Computed values

r²SCAN+rVV10 with HSE06 band edges predicts that the point defect As_{i} in In3AlAs4 [P-43m, cubic] (in the growth that favours it most) (remark: further charges may be stable) has a formation energy with the Fermi level at midgap of 3.00 eV.